Calculated properties

[r2SCAN] Sc2MnGeC in P4/mmm: shear modulus = 84.2 GPa, Young's modulus = 201 GPa, Poisson ratio = 0.19, density = 4.76 g/cm³, hydrostatic bulk modulus = 109 GPa, universal anisotropy index = 0.14
[HSE06] MgO6Pb2U in P21/c: computed least direct gap = 2.81 eV, computed band gap with spin-orbit coupling = 2.54 eV, computed least direct gap with spin-orbit coupling = 2.58 eV
[r2SCAN] Ag2AlCl6Na in R3: lowest optical phonon at the zone centre (negative if imaginary) = 34.08 cm⁻¹
[r2SCAN] amorphous B51Al21Si16Ca12 oxide (remark: a learned potential made the glass): static dielectric constant = 5.392
[LDA] BaMg2Si2Sr in P4mm, Mg_Ba⁰ center, 24-atom supercell, elemental reference states (remark: doubtful: it includes the strain energy of another functional's geometry): formation energy = 2.04 eV
[r2SCAN] B6CrZr2 in P6/mmm: site moments (Cr) = 2.36 μB
[r2SCAN+rVV10] amorphous Al2O3-SiO2-Li2O (38.7 mol% SiO2 and 13.7 mol% Li2O, balance Al2O3) (remark: a learned potential made the glass; this method failed its lab check; its conductivities tend to be low): Allen-Feldman thermal conductivity (100 K) = 0.515 W/(m K), Allen-Feldman thermal conductivity (150 K) = 0.779 W/(m K), Allen-Feldman thermal conductivity (200 K) = 0.973 W/(m K), Allen-Feldman thermal conductivity (250 K) = 1.11 W/(m K), Allen-Feldman thermal conductivity (400 K) = 1.35 W/(m K), Allen-Feldman thermal conductivity (500 K) = 1.43 W/(m K)
[r2SCAN] Ni3Ir in Pm-3m: Curie temperature = 746 K, mean field temperature = 980 K, Curie Weiss temperature = 959 K, magnon bandwidth = 1180 meV
[HSE06 + SOC] K2PtTe2 in Immm, electrons: Seebeck coefficient at 900 K (doping 1e+18 per cm³) = -676 μV/K, Seebeck coefficient at 900 K (doping 1e+19 per cm³) = -480 μV/K, Seebeck coefficient at 900 K (doping 1e+20 per cm³) = -282 μV/K, Seebeck coefficient at 900 K (doping 1e+21 per cm³) = -93 μV/K
[r2SCAN] BaIn3Pt in I4mm: plasma frequency = 4.81 eV, rms Fermi velocity = 7.02 ×10⁵ m/s, resistivity times mean free path = 15.9 ×10⁻¹⁶ Ω m², lowest plasma frequency = 4.20 eV, highest plasma frequency = 5.09 eV, resistivity times mean free path along best axis = 13.7 ×10⁻¹⁶ Ω m²
[r2SCAN] BaGaSn3 in I4mm: interband ε2 (0.5 eV) = 31, interband ε2 (0.75 eV) = 13, interband ε2 (1 eV) = 16, interband ε2 (1.25 eV) = 21, interband ε2 (1.5 eV) = 24, interband ε2 (2 eV) = 25
[r2SCAN with HSE06 band edges] scandium niobate in Pnc2, Zr_Sc center, in the growth limit that most favours this defect (remark: further charges may be stable): formation energy with Fermi level at valence band top (charge +1) = -3.79 eV, formation energy with Fermi level at valence band top (charge 0) = 0.38 eV
[r2SCAN] As2GaNi8 in Immm: colour CIELAB (L*) = 80, colour CIELAB (a*) = -1, colour CIELAB (b*) = 11, colour CIELAB (C*) = 11
[r2SCAN] In2S6TiZr2 in C2/m: formation energy = -1.38 eV per atom
[r2SCAN] Ba2Cu2CoO2S2 in I4/mmm: mean Bader basin volume (Ba) = 23.1 Å³, mean Bader basin volume (Cu) = 12.8 Å³, mean Bader basin volume (Co) = 11.8 Å³, mean Bader basin volume (O) = 12.7 Å³, mean Bader basin volume (S) = 23.2 Å³
[r2SCAN+rVV10] SiTeCl in C2/m: field gradient Vzz (Si) = -3.30 ×10²¹ V/m², field gradient's asymmetry (Si) = 0.47, field gradient Vzz (Te) = -59.3 ×10²¹ V/m², field gradient's asymmetry (Te) = 0.45, field gradient Vzz (Cl) = 19.8 ×10²¹ V/m², field gradient's asymmetry (Cl) = 0.00
[HSE06] chalcopyrite-type LiN2P, temperature: 300: lattice thermal conductivity along c at 300 K by the Boltzmann equation in HSE06 = 48.53 W/(m K)
[MACE-MPA-0 (machine-learned potential)] Co2Pd5Cu in I4/mmm: elastic constant C44 = 99.06 GPa, Poisson's ratio (Hill average) = 0.314, longitudinal speed of sound in a polycrystal = 4.812 km/s, transverse speed of sound in a polycrystal = 2.505 km/s, elastic Debye temperature = 344.6 K
[r2SCAN] AlCu2LaSn in P4/nmm: states at the Fermi level per eV per atom of its element (La 5d) = 0.75, states at the Fermi level per eV per atom of its element (La 4f) = 0.078, states at the Fermi level per eV per atom of its element (Cu 3d) = 0.10, states at the Fermi level per eV per atom of its element (Al 3p) = 0.37, states at the Fermi level per eV per atom of its element (Sn 5s) = 0.025, states at the Fermi level per eV per atom of its element (Sn 5p) = 0.35
[r2SCAN+U] NiV2O6 in P21/c: bulk modulus = 126 GPa
[r2SCAN+DMFT at 600 K with a fixed double counting, paramagnetic] SbTi5 in Cmmm: paramagnet's gap by DMFT = 0.0 eV, mass enhancement by DMFT = 1.31, electronic heat capacity coefficient γ by DMFT, per formula unit = 23.4 mJ/(mol K²), instantaneous local moment by DMFT = 1.682 μB, lasting local moment by DMFT = 0.46 μB
[r2SCAN] Ca2PtGaO6 in P21/c, at 300 K: cubic forces at classical thermal displacements percent of harmonic = 16, four phonon percent of heat carrying phonons scattering = 7, tunnelling percent of conductivity = 7
[r2SCAN with HSE06 band edges] monoclinic sodium antimony disulfide in C2/c, Na_Sb center (remark: further charges may be stable): transition level above valence band (0/-2) = 0.13 eV, transition level below conduction band (0/-2) = 1.45 eV
[r2SCAN] ScZr3Sb2 in I4mm, at 600 K (remark: metallic, and in good metals electrons carry most of the heat; the lattice part leaves out scattering by electrons, so may be too high): lattice thermal conductivity (a) = 6.3 W/(m K), lattice thermal conductivity (b) = 6.3 W/(m K), lattice thermal conductivity (c) = 2.6 W/(m K)
[HSE06] C10H6Cl2N2S2 in P-1: computed least direct gap = 3.24 eV, computed band gap with spin-orbit coupling = 3.19 eV
[r2SCAN] Ru2SnU2 in P4/mbm: sizes of spin moments (with spin-orbit coupling, U) = 1.39 μB, sizes of spin moments (with spin-orbit coupling, Ru) = 0.33 μB, net spin moment (with spin-orbit coupling) = 2.82 μB per formula unit
[r2SCAN] PtSi2Sr in Cmcm: plasma frequency = 4.80 eV, rms Fermi velocity = 6.76 ×10⁵ m/s, resistivity times mean free path = 15.2 ×10⁻¹⁶ Ω m², lowest plasma frequency = 2.75 eV, highest plasma frequency = 6.05 eV, resistivity times mean free path along best axis = 9.39 ×10⁻¹⁶ Ω m²
[HSE06] β-silicon nitride in P63/m, V_N-V_Si pair: transition level above valence band (+2/+1) = 0.38 eV, transition level below conduction band (+2/+1) = 5.40 eV, transition level above valence band (+1/0) = 0.99 eV, transition level below conduction band (+1/0) = 4.79 eV, transition level above valence band (0/-1) = 1.31 eV, transition level below conduction band (0/-1) = 4.46 eV
[LDA] BrCa4ClH6 in C2/m: mean electronic relative permittivity = 5.204, long-wavelength refractive index (mean over directions) = 2.281
[r2SCAN] AcBaLiO3 in Cmcm: distance to the next valence band = 0.00 eV
[PBEsol] Mg2RuFeO6 in R3, R3 order with 23% unlike pairs (remark: doubtful): magnetic moment = 0.20 μB per atom
[r2SCAN+rVV10] BaEr2Se4 in Pnma, evaluated at temperature T = 600 K: frequency below which heat is carried (50%) = 39 cm-1, frequency below which heat is carried (90%) = 90 cm-1